Task: estimate the r²SCAN result for NbZrGe [Pnma].
Answer: plasma frequency 3.01 eV, rms Fermi velocity 3.52 ×10⁵ m/s, resistivity times mean free path 20.6 ×10⁻¹⁶ Ω m², lowest plasma frequency 2.48 eV, highest plasma frequency 3.80 eV and resistivity times mean free path along best axis 13.1 ×10⁻¹⁶ Ω m²